| Compound | Symmetry | Method | Result |
|---|---|---|---|
| Ga3La2Rh2 | C2/m | r2SCAN meta-GGA | 4s-projected electron count per Ga site in the occupied bands 1.1; mean energy of the filled gallium 4s states measured from the Fermi level -6.68 eV; 4p-projected electron count per Ga site in the occupied bands 2.0; mean energy of the filled gallium 4p states measured from the Fermi level -2.84 eV |
| Ag5Ca3Ga6 | Immm | r2SCAN meta-GGA | 4d-projected electron count per Ag site in the occupied bands 9.8; mean energy of the filled silver 4d states measured from the Fermi level -5.31 eV; 4s-projected electron count per Ga site in the occupied bands 1.3; mean energy of the filled gallium 4s states measured from the Fermi level -6.36 eV; 4p-projected electron count per Ga site in the occupied bands 2.5; mean energy of the filled gallium 4p states measured from the Fermi level -3.09 eV |
| At2Pb3Po2 | C2/m | r2SCAN+rVV10 | 6s-projected electron count per Pb site in the occupied bands 2.0; centroid of the occupied Pb 6s PDOS (E_VBM = 0) -7.93 eV; 6p-projected electron count per Pb site in the occupied bands 1.8; centroid of the occupied Pb 6p PDOS (E_VBM = 0) -2.99 eV; 6p-projected electron count per Po site in the occupied bands 4.3; centroid of the occupied Po 6p PDOS (E_VBM = 0) -1.85 eV |
| Ga4In3 | I4/mmm | r2SCAN meta-GGA | 5s-projected electron count per In site in the occupied bands 1.2; mean energy of the filled indium 5s states measured from the Fermi level -4.48 eV; 5p-projected electron count per In site in the occupied bands 1.7; mean energy of the filled indium 5p states measured from the Fermi level -3.95 eV; 4s-projected electron count per Ga site in the occupied bands 1.3; mean energy of the filled gallium 4s states measured from the Fermi level -5.15 eV |
| Au2In4Pr | Pnma | r2SCAN meta-GGA | 5d-projected electron count per Pr site in the occupied bands 2.4; mean energy of the filled praseodymium 5d states measured from the Fermi level -2.48 eV; 5d-projected electron count per Au site in the occupied bands 9.5; mean energy of the filled gold 5d states measured from the Fermi level -5.30 eV; 5s-projected electron count per In site in the occupied bands 1.2; mean energy of the filled indium 5s states measured from the Fermi level -5.81 eV |
| GaNi14W | P4/mmm | r2SCAN meta-GGA | 4p-projected electron count per Ga site in the occupied bands 2.7; mean energy of the filled gallium 4p states measured from the Fermi level -4.56 eV |
| Mg3Pt2Sr | C2/m | r2SCAN meta-GGA | 5d-projected electron count per Pt site in the occupied bands 9.6; mean energy of the filled platinum 5d states measured from the Fermi level -3.08 eV |
| SnTe3 | Cmcm | r2SCAN+rVV10 | 5s-projected electron count per Sn site in the occupied bands 1.8; mean energy of the filled tin 5s states measured from the Fermi level -6.49 eV; 5p-projected electron count per Sn site in the occupied bands 2.1; 5s-projected electron count per Te site in the occupied bands 1.9; mean energy of the filled tellurium 5s states measured from the Fermi level -11.31 eV; 5p-projected electron count per Te site in the occupied bands 4.1 |